Computed values

1. AuRb4I3 in Cmmm, no. 65: MACE-MPA-0 (machine-learned potential) bulk modulus 9 GPa
2. SnNa4 in I4/m, no. 87: DFT-r2SCAN bulk modulus 16 GPa
3. CaMgSe2 in R-3m: r²SCAN+rVV10 bulk modulus 60 GPa
4. ZrY2Mg3 in P4/mmm, no. 123: PET-OMAD-S (machine-learned potential) bulk modulus 47 GPa